Calculated properties

| Formula | Space group | Method | Remark | Result |
|---|---|---|---|---|
| Sr₃Pd₂As₄ | #12 | r2SCAN | - | cell volume V 430.7 Å³; number of formula units Z 2; volume per atom 23.93 Å³ |
| TbY2AuZn2 | P-3m1 | MACE-MPA-0 (machine-learned potential) | - | cell volume V (Z = 1) 139.1 Å³ |
| mercury(I) tellurite | #28 | r²SCAN+rVV10 | - | cell volume V (Z = 2) 233.2 Å³; volume per atom 19.43 Å³ |
| Ga₈Se₅S₃ | #156 | MACE-MPA-0+D3(BJ) (machine-learned potential) | - | cell volume V (16 atoms) 379.3 Å³ |
| NbWMoS₆ | #8 | r²SCAN+rVV10 | - | cell volume V 331.6 Å³; number of formula units Z 2; volume per atom 18.42 Å³ |
| BaSrTiHfO6 | I-4 | PBEsol | - | cell volume V 260.5 Å³; number of atoms in the cell 20; volume per atom 13.02 Å³ |
| Fr₄Sb₂Se₅ | #8 | r²SCAN+rVV10 | - | cell volume V 978.1 Å³; number of atoms in the cell 22 |
| HfNb11 | Immm | PBEsol | - | cell volume V 425.8 Å³; number of formula units Z 2 |
| tetragonal strontium titanate | #140 | vdW-DF3-opt2 | - | cell volume V 238.9 Å³; number of atoms in the cell 20 |
| Pb₄S₃Te | #38 | LDA | doubtful | cell volume V 425.8 Å³; number of formula units Z 2 |
| WSnS4 | Pmma | PBE+D3(BJ) | - | cell volume V 239.2 Å³; number of formula units Z 2 |
| V3AlO6 | R3 | PW91 | - | cell volume V (hexagonal axes) 588.0 Å³; number of formula units Z 3 |